DFT results

MgPd2Si (#225) / a learned potential, harmonic, on a structure that the potential relaxed and DFT didn't / upper-to-lower edge frequency ratio of the lowest phonon band gap (machine-learning potential, 1 if no gap) 1.48 / E_ZP (ML potential) 32.0 meV/atom / S_vib (298 K, MLIP) 141.2 J/(mol K)
Hf2ZrSnN (#63) / PBEsol, quasi-harmonic to first order, at constant pressure / C_p at 300 K (PBEsol) 115.0 J/(mol K)
Bi2Th3O7Se2 (#164) / r²SCAN+rVV10, harmonic / ω_upper/ω_lower of the lowest phonon gap (r2SCAN, 1 if none) 1 / vibrational zero-point energy at the r²SCAN level 45.5 meV/atom / harmonic vibrational entropy at 298 K from r2SCAN 398 J/(mol K)
fcc Ca (Fm-3m) / DFT-PBEsol / average linear thermal expansion coefficient at 300 K 20.03 10⁻⁶/K / overall Grueneisen parameter (T = 300 K) 1.051 / C_p at 300 K 25.60 J/(mol K) / standard entropy at 298.15 K 42.20 J/(mol K); vs observed: linear thermal expansion coefficient = 22.3 10⁻⁶/K (273 to 673 K), Grüneisen parameter = 1.1 (298 K, approximate), heat capacity = 26.27 J/(mol K) (298 K), standard entropy = 41.63 J/(mol K) (α, 298 K)
NiRh2S4 (#227) / PBEsol+DMFT at 600 K with a fixed double counting / spectral weight on magnetic ions normalised to the total at the poorer edge of the DMFT energy gap, assigned 0 if there is no gap or a broad band sets it 0.0 % / electronic heat capacity coefficient by DMFT 11.2 mJ/(mol K²)
BaVO3 (#194), double counting: following, kelvin: 600 / PBEsol+DMFT at 600 K / spectral weight on magnetic ions normalised to the total at the poorer edge of the DMFT energy gap, assigned 0 if there is no gap or a broad band sets it 0.0 % / electronic heat capacity coefficient by DMFT 13.5 mJ/(mol K²)
LaCo5P3 (Cmcm) / a learned potential, quasi-harmonic to first order, at constant pressure, on a structure that the potential relaxed and DFT didn't / molar heat capacity C_p at 300 K using a machine-learning force field 198.9 J/(mol K)
Al3CrO6 (#146) / PET-OMat, harmonic (on a structure that the potential relaxed and DFT didn't) / upper-to-lower edge frequency ratio of the lowest phonon band gap (machine-learning potential, 1 if no gap) 1 / E_ZP (ML potential) 84.8 meV/atom / S_vib (298 K, MLIP) 118 J/(mol K) / lattice specific heat C_v at 298 K (harmonic phonons, ML potential) 168 J/(mol K)